Computed values

We ran HSE06 on rhombohedral U3LaCs2O12 in R-3m and found that its theoretical gap of one spin is 3.88 eV.

When monoclinic Cu2NaK2Br6 in C2/m is calculated with HSE06, the theoretical gap of one spin is 4.30 eV.

We ran HSE06 on rhombohedral PaEu3O6 in R-3 and found that its theoretical gap of one spin is 5.43 eV.

When K6TiF12 in R-3 is calculated with HSE06, the theoretical gap of one spin is 6.73 eV.

We ran HSE06 on rhombohedral ZrRb6F12 in R-3 and found that its theoretical gap of one spin is 8.49 eV.

We ran HSE06 on CaLa7Mn8O24 in Pm and found that its theoretical gap of one spin is 5.01 eV.

When orthorhombic TiEu2SbO7 in Ima2 is calculated with HSE06, the theoretical gap of one spin is 4.41 eV.

We ran HSE06 on spinel Ni2CuS4 and found that its theoretical gap of one spin is 1.49 eV.

When TlCrBrCl2 in P4/mmm is calculated with HSE06, the theoretical gap of one spin is 4.55 eV.